DFT results

crystal, space group, functional, volume of the conventional unit cell [Å³], number of formula units Z, volume per atom [Å³]
monoclinic VTiGe4, "C2/m, no. 12", optB88-vdW, 192.1, 2, 16.01